bismuth diselenide (BiSe2) (space group Ibam) / DFT (LDA) / conventional cell volume (24 atoms): 652.3 Å³
diindium monoxide (In2O) (space group Pn-3m) / PET-OMat-S (machine-learned potential) / unit cell volume: 136.8 Å³ / number of atoms in the cell: 6
ThCr2Si2-type Rh2BaAs2 / DFT (r2SCAN) / conventional cell volume (Z = 2): 214.0 Å³
magnesium carbodiimide (MgCN2) (space group Pnma) / N12 / volume of the conventional unit cell (Z = 4): 164.7 Å³
CsCl-type RuZr / WC / volume of the unit cell: 33.87 Å³ / number of atoms in the cell: 2 / volume per atom: 16.94 Å³
cadmium polonide (CdPo) (space group F-43m) / PBEsol+SOC / unit cell volume: 304.6 Å³ / number of formula units Z: 4
AuSn4 (space group I41/a) / DFT (r2SCAN) / volume of the conventional unit cell (20 atoms): 523.8 Å³
TaOI2 (space group Pmmn) / r2SCAN+rVV10 / volume of the conventional unit cell (Z = 4): 429.8 Å³
SiSn (space group F-43m) / DFT-PBEsol / unit-cell volume: 215.7 Å³ / number of atoms in the cell: 8
AlB2-type ScB2 (space group P6/mmm) / DFT-PBE / cell volume V (3 atoms): 30.07 Å³
HfNbTi2N4 (space group Cmmm) / DFT (r2SCAN) / unit cell volume: 166.7 Å³ / number of atoms in the cell: 16
AlCuTi2 (space group P2_1/m) / PET-MAD-S 1.6 (machine-learned potential) / unit cell volume: 121.5 Å³ / number of atoms in the cell: 8 / volume per atom: 15.19 Å³